Task: estimate the optB86b-vdW result for CuBi (R-3m).
Answer: unit cell volume (hexagonal axes) 271.8 Å³, number of formula units Z 6 and volume per atom 22.65 Å³

Q: What does PBE give for BiKO3 (R-3)?
A: The unit-cell volume (hexagonal axes, 30 atoms) is 538.9 Å³ and the volume per atom is 17.96 Å³.

Q: What does r2SCAN+U give for InNiO3 (Pnma)?
A: The unit-cell volume (Z = 4) is 203.2 Å³.

Q: What does PBEsol give for CdHg4S5 (I-4m2)?
A: The unit cell volume is 514.9 Å³ and the number of formula units Z is 2.

Task: estimate the rVV10 result for Hf2Se6Sn (C2/m).
Answer: unit cell volume 477.0 Å³ and number of formula units Z 2

Task: estimate the r2SCAN result for LuMgNi4 (F-43m).
Answer: volume of the conventional unit cell (24 atoms) 325.0 Å³

Q: What does r2SCAN+rVV10 give for AgCu2Sn2 (P-6m2)?
A: The volume of the conventional unit cell is 95.60 Å³ and the number of formula units Z is 1.

Q: What does r2SCAN give for Sc15Mo8ReO48 (Fmm2)?
A: The cell volume is 3355 Å³, the number of atoms in the cell is 288 and the volume per atom is 11.65 Å³.

Task: estimate the PBEsol result for FeS8Ti4 (C2/m).
Answer: volume of the unit cell (Z = 2) 416.1 Å³ and volume per atom 16.00 Å³

Task: estimate the WC result for MgPbSSe (P4/mmm).
Answer: unit cell volume (4 atoms) 96.84 Å³

Task: estimate the rev-vdW-DF2 result for Ta (Im-3m).
Answer: unit cell volume (2 atoms) 35.91 Å³

Q: What does r2SCAN give for GaIr2PdSc4 (R-3m)?
A: The unit-cell volume (hexagonal axes) is 417.4 Å³ and the number of formula units Z is 3.

Q: What does PBEsol give for AuLi2Zn (F-43m)?
A: The unit-cell volume is 229.7 Å³, the number of atoms in the cell is 16 and the volume per atom is 14.36 Å³.

Q: What does r2SCAN+rVV10 give for CuSTeY (P2_1/c)?
A: The cell volume is 341.9 Å³, the number of formula units Z is 4 and the volume per atom is 21.37 Å³.

Q: What does r2SCAN give for B2LiNb2 (P4/mbm)?
A: The conventional cell volume (10 atoms) is 114.9 Å³.

Task: estimate the r2SCAN result for AlPt8 (I4/mmm).
Answer: volume of the unit cell (18 atoms) 270.5 Å³ and volume per atom 15.03 Å³